Computed values

RbSnInCl$_{6}$ (space group P312, No. 149) was studied in HISS, where its unit cell volume (Z = 1) equals 307.0 Å³.